Calculated properties

r²SCAN+U predicts that BaSr2CoO5 (barium strontium cobalt oxide) (space group I4/mcm, No. 140) has an E_hull of 0.0 meV per atom and a density of 5.42 g/cm^3. r2SCAN predicts that Li6Ir2Ge (lithium iridium germanide) (space group R-3m, No. 166) has an enthalpy of formation of -0.29 eV/atom. r2SCAN gives the V-Ni-Ga compound VNi5Ga4 (space group P4/mmm, No. 123) a colour parameter L* of 74, a redness (a*) of 5, a CIELAB yellow-blue coordinate b* of 2 and a C* value in CIELAB color space of 5. r2SCAN gives the Mn-Co-Zn compound MnCoZn2 (space group I4/mmm, No. 139) a G of 64.3 GPa, an elastic modulus (E) of 163 GPa, a Poisson's coefficient ν of 0.27, a density of 7.92 g/cm^3, a K of 119 GPa and a universal anisotropy factor AU of 2.8. PBEsol gives Cd2SnO4 (space group Pbam) (+0.75% uniaxial strain along [001]) a lowest zone-center optical phonon frequency (negative if imaginary) of 74.38 cm-1, an isotropic average of the lattice thermal conductivity tensor at room temperature of 5.826 W/mK and an average κL at room temperature (isotopically pure) of 5.877 W/mK. r²SCAN with spin–orbit coupling predicts that Ni5Rh4Zn (space group C2/m) has a MCA constant of 1.65 MJ/m³, an E_MAE of 0.14 meV per magnetic atom, an anisotropy field of 6.3 T, a κ (magnetic hardness) of 2.17, an upper limit of the energy product of 87 kJ/m³ and a total spin magnetisation (μ₀M_spin) of 0.66 T. MACE-MPA-0 (machine-learned potential) gives the Ca-Ir-In compound CaIrIn (space group Pnma, No. 62) a V/N of 22.4 A^3/atom. revTPSS gives diindium selenide (space group Pnnm, No. 58) a DOS near EF (about ±0.4 eV) of 0.309 states/eV per atom. r²SCAN+rVV10 gives BiTeSe3 (space group P2_1/m, No. 11) a density of 6.12 g/cm^3, an E_compound − E_competing phases of 127 meV per atom, a cohesive energy Ec of 2.73 eV/atom and a D(EF) of 0.30 per eV per atom. r2SCAN gives the Pd-Pt-Bi compound PdPtBi2 (space group P-3m1, No. 164) a ρλ along the worst axis of 13.5 ×10⁻¹⁶ Ω m². r2SCAN gives Sc2CuGa9 (space group P4/mmm) an unsigned quadrupole coupling constant (QCC) of Cu of 2.36 MHz and a highest NQR transition frequency for Cu of 1.18 MHz. r2SCAN gives LiY2AgS4 (lithium yttrium silver sulfide) (space group P2/m, No. 10) a conduction-band effective mass of 0.73 m_0. r²SCAN+SOC predicts that the Ni-Co-Al compound Ni2CoAl3 (space group P3m1, No. 156) has a net magnetic moment μ of 0.29 μB per atom. r²SCAN+rVV10 gives Sn4SF6 (space group Cmc2_1, No. 36) a mean Bader atomic volume of tin of 23.9 Å3, a mean Bader atomic volume of sulfur of 30.6 Å3 and a mean Bader atomic volume of fluorine of 15.2 Å3. r²SCAN+rVV10 with HSE06 band edges gives I-42m Cu2ZnSiTe4(001) on an I-42d AgAlS2(101) substrate a valence band offset Ev(Cu2ZnSiTe4) − Ev(AgAlS2) of 1.44 eV and a conduction band offset Ec(Cu2ZnSiTe4) − Ec(AgAlS2) of -0.87 eV. r2SCAN gives W2MnB2 (space group P4/mbm) (remark: metallic, and in good metals electrons carry most of the heat) an electronic thermal conductivity at room temperature from the Wiedemann–Franz law (PBEsol) of 28 W/mK, a Pugh's ratio B/G of 1.51, a longitudinal sound velocity of 6.52 km s⁻¹, a transverse sound velocity of 3.87 km s⁻¹, a mean sound speed of 4.28 km s⁻¹, a TD of 580 K and a minimum lattice thermal conductivity κ_min of 1.6 W/mK. r2SCAN gives the Nb-Os-Pd compound Nb6OsPd (space group Pm-3, No. 200) a net magnetic moment μ of 0.00 μB per atom. r2SCAN gives the Zr-Al-Ni compound ZrAlNi6 (space group P4/mmm, No. 123) (at the lattice parameters of ZrCoNi6) a DOS near EF (about ±0.2 eV) of 0.779 states/eV per atom, a Voigt–Reuss–Hill shear modulus of 84.93 GPa, a VRH-averaged elastic modulus E of 223.3 GPa, a C11 of 336.1 GPa, a C12 of 97.31 GPa and a C13 of 166.8 GPa. r²SCAN with HSE06 band edges predicts that a magnesium interstitial in LiNbO3-type magnesium metastannate (at the allowed chemical potentials that minimize its formation energy) (remark: further charges may be stable) has a ΔHf (EF = E_VBM + Eg/2) of 0.07 eV. r2SCAN predicts that HfWO4 (space group Cmmm) (remark: the magnetic order is undecided) has a net magnetic moment μ of 0.00 μB per atom. r²SCAN+rVV10 predicts that C15H14N4O (space group P21) has a N 2p electron count per atom (filled states) of 3.2 and a band center ε_2p − E_VBM of occupied N states of -5.05 eV. HSE06 gives Rb4B9S9(001) surface (space group P-1, No. 2) (terminated by Rb over S, from the bulk band edges) a surface electron affinity χ of 0.68 eV. r²SCAN+rVV10 gives CsCuO (cesium copper oxide) (space group Cmcm, No. 63) an average Bader charge of Cs of 0.80 e, an average Bader charge of Cu of 0.41 e and an average Bader charge of O of -1.21 e. HSE06 predicts that PbZnS2 (lead zinc sulfide) (space group I-42d, No. 122) (remark: doubtful: it relaxed to a cell whose proportions differ from the given one's by over 8%) has a conduction-band effective mass of 0.50 m_0. PET-OMAD-S (machine-learned potential) gives Lu3Zn4Si2 (space group P-62m) a V/N of 17.4 A^3/atom. HSE06 predicts that C on O's site next to Ti on In's site in bixbyite In2O3 (space group Ia-3) (remark: C_O–Ti_In(+7) has rearranged away from the named sites; the host may rearrange around C_O–Ti_In(+7); C_O–Ti_In(+7) may not be converged) has a metastable (+7/+6) transition level above the valence band of 1.68 eV and a metastable (+7/+6) transition level below the conduction band of 0.93 eV. r2SCAN predicts that Tb2Co3Ge5 (terbium cobalt germanide) (space group Ibam, No. 72) has a net moment of the non-4f electrons of 0.91 μB per formula unit, a magnetization μ₀M without 4f moments of 0.066 T and a percent spin polarization at the Fermi level excluding 4f moments of -10. MVS gives Zr2TiS4Se2 (space group Cm, No. 8) a calculated minimum direct band gap of 0.824 eV. r2SCAN predicts that double perovskite Sr2YIrO6(10-1) surface (space group P2_1/c, No. 14) (terminated by O over O and O) has a tensile surface stress τ averaged over in-plane directions of 1.2 N/m. r2SCAN predicts that the La-Pd-Ag compound La3Pd6Ag2 (space group Im-3m, No. 229) has a reflectivity at 450 nm of 48 %, a reflectivity at 550 nm of 51 %, a reflectivity at 633 nm of 57 % and a reflectivity at 650 nm of 57 %. HSE06 with spin–orbit coupling predicts that the junction between In0.5Al0.3125Ga0.1875As and InP, pseudomorphic on InP(001) has a conduction band offset Ec(InP) − Ec(In0.5Al0.3125Ga0.1875As) of -0.007 eV, a valence band offset Ev(In0.5Al0.3125Ga0.1875As) − Ev(InP) of 0.277 eV, a calculated Eg(In0.5Al0.3125Ga0.1875As) of 1.114 eV and a calculated Eg(InP) of 1.384 eV. r2SCAN predicts that the Ti-Pt-Ga compound Ti2PtGa (space group P4/mmm, No. 123) has an average Bader charge of Ti of 1.26 e, an average Bader charge of Pt of -1.79 e and an average Bader charge of Ga of -0.72 e.